Calculated properties

Calculations on monoclinic Cs3KNiO4 [Cm] with r²SCAN yield a unit-cell volume of 403.9 Å³ and a number of formula units Z of 2. With PET-OMat-S (machine-learned potential), we obtain for ZrIr7 [Fm-3m] a unit-cell volume of 482.8 Å³, a number of formula units Z of 4 and a volume per atom of 15.09 Å³. With PET-OMat-S (machine-learned potential), we obtain for trigonal HgMn3Se3Te [P3m1] (remark: not the ground state) a unit-cell volume of 227.8 Å³ and a number of atoms in the cell of 8. With optB88-vdW, we obtain for cubic Ag3Se4V [P-43m] a unit-cell volume of 240.0 Å³ and a number of formula units Z of 1. Calculations on orthorhombic BaCeO3 (barium cerate) [Cmcm] with r²SCAN yield a unit-cell volume (Z = 4) of 342.0 Å³. Calculations on trigonal GeInP [P3m1] with r²SCAN (remark: doubtful) yield a unit-cell volume of 63.27 Å³, a number of formula units Z of 1 and a volume per atom of 21.09 Å³. With r²SCAN, we obtain for triclinic Ba3EuF10 [P-1] a unit-cell volume (Z = 4) of 929.6 Å³ and a volume per atom of 16.60 Å³. With PET-OMAD-S (machine-learned potential), we obtain for LuCo3B2 [P6/mmm] a unit-cell volume of 61.41 Å³, a number of formula units Z of 1 and a volume per atom of 10.23 Å³.